First-principles data

Calculations on the (001) surface of Bi2In4S9 in P21/m (ending in Bi over S (out of InS2), S, InS (out of InS2) and In) with r2SCAN+rVV10 yield an outer atoms move out from slab middle (Bi) of 0.35 Å. Calculations on a (010)-oriented double perovskite Sr2LuIrO6 surface (top layer O, then O and Sr) with DFT (r2SCAN) yield an outer atoms move out from slab middle (O) of -0.35 Å. With DFT (r2SCAN), we obtain for the (100) surface of half-Heusler MgAuSn in F-43m (ending in half a plane of Au over MgSn) an outer atoms move out from slab middle (Au) of -0.47 Å. With DFT (r2SCAN), we obtain for a (01-12)-oriented In2(CN2)3 surface in R-3c (top layer N, then C) an outer atoms move out from slab middle (N) of -0.13 Å. With DFT (r2SCAN), we obtain for a (10-1)-oriented Cu2(PO4)F surface in C2/c (top layer O, then O and Cu) an outer atoms move out from slab middle (O) of -0.04 Å. With DFT (r2SCAN), we obtain for the (11-20) surface of GdScO3 in P63/mmc (ending in GdScO3 over GdScO3) an outer atoms move out from slab middle (Gd) of -0.15 Å and an outer atoms move out from slab middle (Sc) of -0.16 Å. With DFT (r2SCAN), we obtain for a (001)-oriented Pt4Zn3Al surface in I4/mmm (top layer a half-occupied layer of Zn, then 2 Pt) an outer atoms move out from slab middle (Zn) of -0.29 Å. With DFT (r2SCAN), we obtain for the (100) surface of MgPt5P in P4/mmm (ending in half a plane of MgPt2 over Pt3P) an outer atoms move out from slab middle (Mg) of -0.20 Å and an outer atoms move out from slab middle (Pt) of -0.17 Å. With DFT (r2SCAN), we obtain for the (100) facet of sillimanite (Al2SiO5) (top layer 2 O, then AlSi) an outer atoms move out from slab middle (O) of -0.01 Å. With DFT (r2SCAN), we obtain for a (101)-oriented ZrNi2P2 surface in I4/mmm (top layer P, then Ni) an outer atoms move out from slab middle (P) of 0.02 Å. With DFT (r2SCAN), we obtain for a (0001)-oriented hexagonal NiTe surface (top layer a half-occupied layer of Te, then Ni) an outer atoms move out from slab middle (Te) of -0.07 Å. Calculations on a (110)-oriented PdAuZn2 surface in P4/mmm (top layer PdAuZn2, then PdAuZn2) with DFT (r2SCAN) yield an outer atoms move out from slab middle (Pd) of -0.13 Å, an outer atoms move out from slab middle (Au) of 0.01 Å and an outer atoms move out from slab middle (Zn) of 0.05 Å. Calculations on a (100)-oriented NaSrBO3 surface in P21/c (top layer O, then O and NaSrB) with DFT (r2SCAN) yield an outer atoms move out from slab middle (O) of -0.28 Å. With r2SCAN+U+rVV10, we obtain for a (100)-oriented RbCrI3 surface in C2/c (top layer I, then Rb) an outer atoms move out from slab middle (I) of 0.04 Å. Calculations on a (010)-oriented CdZn3O4 surface in Pmn21 (top layer CdZnO, then O) with DFT (r2SCAN) yield an outer atoms move out from slab middle (Zn) of -0.42 Å, an outer atoms move out from slab middle (Cd) of -0.18 Å and an outer atoms move out from slab middle (O) of -0.04 Å. With DFT (r2SCAN), we obtain for a (111)-oriented Ba2DyNbO6 surface in Fm-3m (top layer a half-occupied layer of Dy, then BaO3) an outer atoms move out from slab middle (Dy) of -0.17 Å.